Simulation summary

Task: estimate the HSE06 result for Al4AsB2N2P3 in P1.
Answer: mixing enthalpy with respect to Cm Al2BNP2 and Cm Al2BNAs2 -1.425 meV/atom